First-principles data

compound	symmetry	method	result
MgSn2Sb2	P1	r2SCAN+rVV10	volume of the conventional unit cell (Z = 2) 345.5 Å³
CrGa4	Im-3m	r²SCAN	volume of the conventional unit cell (10 atoms) 175.6 Å³
Al₄GaN₂As₃	R3m	PET-OMat-S (machine-learned potential)	volume of the conventional unit cell (hexagonal axes, Z = 3) 537.7 Å³
MgTlCsBr₄	P2₁/m	r2SCAN+rVV10	volume of the conventional unit cell 491.0 Å³; number of atoms in the cell 14